- copper(111)/Ca-terminated calcium stannate (010) stack: r²SCAN+rVV10 spacing 2.26 Å
- Ag(111) on Pb-ended PbTiO3(100) (tetragonal perovskite structure): r²SCAN+rVV10 spacing 2.83 Å
- 1L-GeS on a tantalum nitride (100) electrode: r²SCAN+rVV10 (remark: the sheet didn't stay whole) spacing 2.65 Å, work function of the contact 3.14 eV, change of vacuum level on adding the sheet 0.810 eV
- palladium(111)/magnesium titanate (101̄4) stack: r²SCAN+rVV10 spacing 1.74 Å
- tantalum(110)/strontium orthotitanate (001) stack: r²SCAN+rVV10 spacing 2.31 Å
- Re(0001) on MgF2(100) (rutile structure): r²SCAN+rVV10 spacing 2.29 Å
- Cu₃Au(111)/baddeleyite-type hafnium oxide (001) stack: r²SCAN+rVV10 spacing 1.95 Å
- nickel(001)/Zr-terminated strontium zirconate (010) stack: r²SCAN+rVV10 spacing 1.80 Å
- aluminum(111)/magnesium fluoride (101) stack: r²SCAN+rVV10 spacing 2.24 Å
- nickel monoaluminide (110)/sodium chloride (001) stack: r²SCAN+rVV10 spacing 3.43 Å
- 1L-InSe on a tantalum nitride (100) electrode: r²SCAN+rVV10 (remark: the sheet didn't stay whole) spacing 2.60 Å, work function of the contact 3.13 eV
- nickel(001)/magnesium tungstate (010) stack: r²SCAN+rVV10 spacing 1.92 Å
- vanadium(110)/Hf-terminated strontium hafnate (101) stack: r²SCAN+rVV10 spacing 1.54 Å
- palladium(111)/polar orthorhombic hafnia-type zirconia(210) stack: r²SCAN+rVV10 spacing 1.91 Å
- 1L-SnS₂ on a tantalum nitride (100) electrode: r²SCAN+rVV10 (remark: the sheet didn't stay whole) spacing 2.352 Å, work function of the contact 3.128 eV
- Al(111) on YSi(010) (CrB structure): r²SCAN+rVV10 spacing 2.42 Å
- niobium(110)/diplatinum silicide (101) stack: r²SCAN+rVV10 spacing 2.16 Å
- Ni(111) on ZrO2(100) (polar orthorhombic hafnia structure): r²SCAN+rVV10 spacing 1.57 Å
- lead(111)/Hf-terminated strontium hafnate (101) stack: r²SCAN+rVV10 spacing 2.57 Å
- copper(111)/yttrium orthoaluminate (001) stack: r²SCAN+rVV10 spacing 1.83 Å
- W(110) on ZnO(10−10) (wurtzite structure): r²SCAN+rVV10 spacing 1.98 Å
- zinc(0001)/tantalum(V) nitride (011) stack: r²SCAN+rVV10 spacing 1.32 Å
- Tl(0001) on Ca-ended CaSnO3(010) (orthorhombic perovskite structure): r²SCAN+rVV10 spacing 2.79 Å
- silver(111)/brookite-type titanium dioxide (110) stack: r²SCAN+rVV10 spacing 2.06 Å
- NiAl(110) on Ta2O5(100) (B-type pentoxide structure): r²SCAN+rVV10 spacing 1.93 Å
- iridium(001)/barium tungstate (101) stack: r²SCAN+rVV10 spacing 2.17 Å
- aluminum(001)/Si-terminated lanthanum oxyorthosilicate (010) stack: r²SCAN+rVV10 spacing 1.70 Å
- rhodium(001)/calcium fluoride (111) stack: r²SCAN+rVV10 spacing 2.39 Å
- Ta(110) on Ta2O5(100) (B-type pentoxide structure): r²SCAN+rVV10 spacing 1.58 Å
- aluminum(001)/cobalt monosilicide (001) stack: r²SCAN+rVV10 spacing 1.69 Å
- molybdenum(110)/potassium chloride (110) stack: r²SCAN+rVV10 spacing 2.50 Å
- antimony(0001)/lanthanum scandate (001) stack: r²SCAN+rVV10 spacing 2.70 Å